{"formula": "Cs2 S4 Zn3", "sg": "Ibam", "xc": "r²SCAN and r²SCAN+rVV10", "static k value": 8.6}
{"formula": "H2 O12 S3 Th1", "sg": "P1̄", "xc": "DFT-r2SCAN", "static k value": 8.4}
{"formula": "RbK2ScCl6", "sg": "R-3", "case": "+1% uniaxial strain along [11-20]", "xc": "DFT-r2SCAN", "static k value": 5.7}
{"formula": "AuCl", "sg": "I41/amd", "xc": "r²SCAN and r²SCAN+rVV10", "static k value": 5.7}
{"formula": "Sc2GeO5", "sg": "C2/c", "case": "-1% uniaxial strain along [010]", "xc": "DFT-PBEsol", "static k value": 12.3}
{"formula": "dolomite-type barium titanium borate", "xc": "DFT-r2SCAN", "static k value": 16.7, "measured": "static permittivity 11.5 (ceramic, microwave frequency)"}
{"formula": "Cd2AlPO2", "sg": "Cmc21", "xc": "DFT-PBEsol", "remark": "doubtful", "static k value": 13.1}
{"formula": "arsenic oxide trifluoride", "sg": "P1", "xc": "r²SCAN and r²SCAN+rVV10", "static k value": 4.5}
{"formula": "SrZnSn(PO4)2", "sg": "P-1", "xc": "DFT-r2SCAN", "static k value": 9.2}
{"formula": "F3 In1 Mn1", "sg": "P1̄", "xc": "r²SCAN+U+rVV10 and HSE06", "static k value": 13.3}
{"formula": "Mg2Zr3TiO10", "sg": "Cm", "xc": "DFT-PBEsol", "static k value": 21.9}
{"formula": "C1 F2 O1 S1", "sg": "P2₁/c", "xc": "r²SCAN+D3(BJ)", "static k value": 3.0}
{"formula": "Ag1 N1 O5 Te1", "sg": "Pbcn", "xc": "DFT-r2SCAN", "static k value": 13.8}
{"formula": "Ba3 In2 P4", "sg": "C2/c", "xc": "DFT-r2SCAN", "static k value": 18.9}
{"formula": "La2MgMoO6", "sg": "P-1", "xc": "r²SCAN+U and HSE06", "static k value": 25.8}
{"formula": "As2 Ca1 Mg1 Sr1", "sg": "Cmc2₁", "xc": "r²SCAN and r²SCAN+rVV10", "static k value": 15.2}
{"formula": "Cr1 In1 Mo2 O8", "sg": "P3̄m1", "xc": "r²SCAN+U and HSE06", "remark": "has imaginary modes", "static k value": 16.8}
{"formula": "lithium bitartrate", "sg": "P2₁", "xc": "r²SCAN and r²SCAN+rVV10", "static k value": 4.0}
{"formula": "lanthanum yttriate", "sg": "P2/m", "xc": "DFT-PBEsol", "static k value": 36.3, "measured": "LaYO3 (Pnma): static permittivity 29 (film, La2O3 and Y2O3 combined 1:1)"}
{"formula": "KSeO2F", "sg": "P21/m", "xc": "DFT-r2SCAN", "static k value": 6.0}
{"formula": "FeSn2F6", "sg": "P-1", "xc": "r²SCAN+U+rVV10 and HSE06", "static k value": 27.3}
{"formula": "inverse spinel magnesium ferrite", "sg": "Imma", "xc": "DFT-HSE06", "static k value": 14.4, "measured": "MgFe2O4 (Fd-3m): static permittivity 9.66 (298 K, at 4.5 GHz, quenched from 1200 C)"}
{"formula": "bixbyite In2O3", "sg": "Ia-3", "xc": "r²SCAN0", "static k value": 9.8}
{"formula": "As1 Ga1 Ge1 S1", "sg": "P3m1", "xc": "r²SCAN and r²SCAN+rVV10", "static k value": 10.0}
{"formula": "Hg1 P2", "sg": "P3̄m1", "xc": "r²SCAN and r²SCAN+rVV10", "static k value": 19.1}
{"formula": "Cs2 Cu1 Nb1 Se4", "sg": "Fddd", "xc": "r²SCAN and r²SCAN+rVV10", "static k value": 6.8}
{"formula": "Ba1 O8 Se2 Sr1", "sg": "R3̄", "xc": "DFT-r2SCAN", "static k value": 9.2}
{"formula": "Hf1 O8 Sn2 Zr1", "sg": "Immm", "xc": "DFT-r2SCAN", "static k value": 17.4}
{"formula": "CaTi5O11", "sg": "Pnma", "xc": "DFT-r2SCAN", "static k value": 31.4}
{"formula": "strontium metagermanate", "sg": "P1̄", "xc": "DFT-r2SCAN", "static k value": 8.8, "measured": "SrGeO3 (perovskite, Pm-3m): static permittivity 100 (approximate, powdered compact, capacitance at 100 kHz, decompressed high-pressure phase, far-IR reflectivity and capacitance)"}
{"formula": "Bi1 O6 Sb1 Sr2", "sg": "R3̄", "case": "at 2 GPa", "xc": "DFT-PBEsol", "static k value": 29.0}
{"formula": "Ag1 I3 Tl2", "sg": "R3̄", "xc": "r²SCAN and r²SCAN+rVV10", "static k value": 19.2}